DFT results

Formula	Space group	Method	Remark	Result
Cu3Sn	I4/mmm	r2SCAN+rVV10	-	volume of the conventional unit cell 110.4 Å³; number of formula units Z 2
Sr$_2$WO$_4$S	P$\bar{1}$, triclinic	DFT-r2SCAN	-	volume of the conventional unit cell (48 atoms) 881.3 Å³
V$_2$Pt$_3$Ir$_3$	P$\bar{6}$m2, hexagonal	r2SCAN+SOC	-	volume of the conventional unit cell 113.3 Å³; number of atoms in the cell 8; volume per atom 14.16 Å³
TaP$_2$	P$\bar{1}$, triclinic	DFT-PBEsol	-	volume of the conventional unit cell (6 atoms) 93.47 Å³
InAlO3	Pm-3m	DFT-PBEsol	-	volume of the conventional unit cell (Z = 1) 49.77 Å³; volume per atom 9.954 Å³
PbGe$_3$Te$_4$	R$\bar{3}$m, rhombohedral	DFT-PBEsol	-	volume of the conventional unit cell (hexagonal axes) 660.6 Å³; number of atoms in the cell 24
YMnO$_4$	I4$_1$/amd, tetragonal	DFT-r2SCAN	-	volume of the conventional unit cell (24 atoms) 313.4 Å³; volume per atom 13.06 Å³
C15 LaPt2	Fd-3m	r2SCAN0	-	volume of the conventional unit cell (24 atoms) 472.1 Å³
HfTiSi$_4$	Amm2, orthorhombic	DFT-PBE	-	volume of the conventional unit cell (12 atoms) 184.6 Å³; volume per atom 15.38 Å³
TaWO$_4$	Pmmm, orthorhombic	DFT-r2SCAN	-	volume of the conventional unit cell (12 atoms) 137.4 Å³; volume per atom 11.45 Å³
CsLiCdBr$_4$	P2$_1$/m, monoclinic	r2SCAN+rVV10	-	volume of the conventional unit cell 449.1 Å³; number of formula units Z 2
SrCaLaBiO6	Pc	DFT-r2SCAN	-	volume of the conventional unit cell (Z = 2) 298.0 Å³
Bi4Si3Se12	I-43d	DFT-r2SCAN	-	volume of the conventional unit cell (76 atoms) 2244 Å³
V$_2$Pt$_3$S$_5$Se$_5$	P3m1, trigonal	r2SCAN+D3(BJ)	-	volume of the conventional unit cell (Z = 1) 295.7 Å³; volume per atom 19.71 Å³
Na$_2$MoO$_2$S$_2$	C2/c, monoclinic	DFT-PBEsol	doubtful: it relaxed to a cell whose proportions differ from the given one's by over 8%	volume of the conventional unit cell 555.5 Å³; number of formula units Z 4
BiSbSe3	R3m	PBE+D3(BJ)	-	volume of the conventional unit cell (hexagonal axes, Z = 3) 406.6 Å³
Mo$_2$S$_3$Se	P3m1, trigonal	PBE+D3(BJ)	-	volume of the conventional unit cell 107.0 Å³; number of formula units Z 1
Sc3CoIn3Ge2	P-62m	DFT-r2SCAN	-	volume of the conventional unit cell 172.9 Å³; number of formula units Z 1; volume per atom 19.21 Å³
Al$_2$S$_3$	Imm2, orthorhombic	DFT-r2SCAN	-	volume of the conventional unit cell (Z = 2) 218.3 Å³
BeZnSeTe	R3m, rhombohedral	DFT (LDA)	-	volume of the conventional unit cell (hexagonal axes, 12 atoms) 261.7 Å³; volume per atom 21.81 Å³
zinc-blende GeC	F$\bar{4}$3m, cubic	GFN1-xTB (tight binding)	-	volume of the conventional unit cell (8 atoms) 99.36 Å³
RbCeSiS$_4$	P2$_1$, monoclinic	r2SCAN+rVV10	-	volume of the conventional unit cell 367.8 Å³; number of formula units Z 2
Sb$_2$O$_3$	C2/m, monoclinic	r2SCAN+rVV10	-	volume of the conventional unit cell 178.5 Å³; number of atoms in the cell 10; volume per atom 17.85 Å³
BaSe3	P-421m	vdW-DF-cx	-	volume of the conventional unit cell (Z = 2) 217.4 Å³
CdHg$_2$SnTe$_4$	I$\bar{4}$, tetragonal	DFT-HSE06	-	volume of the conventional unit cell (Z = 2) 609.2 Å³
YAl2N3	P-3m1	PET-MAD-S 1.6 (machine-learned potential)	-	volume of the conventional unit cell 61.89 Å³; number of atoms in the cell 6
ZrMo$_5$Tc$_6$	P4/mmm, tetragonal	DFT-r2SCAN	-	volume of the conventional unit cell (Z = 1) 184.7 Å³
V$_{10}$InGa	C2/m, monoclinic	MACE-MPA-0 (machine-learned potential)	-	volume of the conventional unit cell 339.3 Å³; number of formula units Z 2; volume per atom 14.14 Å³
HfNbMo$_2$	Fm$\bar{3}$m, cubic	DFT-r2SCAN	-	volume of the conventional unit cell (Z = 4) 277.3 Å³; volume per atom 17.33 Å³
NiRu2B2	P4/mbm	DFT-r2SCAN	-	volume of the conventional unit cell 96.30 Å³; number of atoms in the cell 10; volume per atom 9.630 Å³
V$_4$CrW	P2/m, monoclinic	DFT (LDA)	-	volume of the conventional unit cell (6 atoms) 76.93 Å³
LaCeNi$_2$O$_6$	R32, rhombohedral	MS0	-	volume of the conventional unit cell (hexagonal axes, 30 atoms) 333.8 Å³